Measurements on TlReO4 (phase not stated) find a density of 6.89 g/cm³. Calculations on thallium(I) perrhenate (space group Cmc21) (no spin) with r2SCAN yield a ρ_calc of 6.76 g/cm^3 and a cohesive energy of 5.14 eV/atom.